Q: What does r2SCAN+rVV10 give for AgZnGaS3 (space group Cm)?
A: The unit cell volume is 247.1 Å³ and the number of formula units Z is 2.

Q: What does r2SCAN+U+rVV10 give for MnNbCl6 (space group R3)?
A: The unit cell volume (hexagonal axes, 24 atoms) is 596.4 Å³.

Q: What does r2SCAN+rVV10 give for BiScTe3 (space group Fddd)?
A: The unit cell volume (Z = 16) is 2701 Å³.

Task: estimate the r2SCAN result for La2Ti2O7 (space group Cmc21).
Answer: unit cell volume 558.4 Å³, number of atoms in the cell 44 and volume per atom 12.69 Å³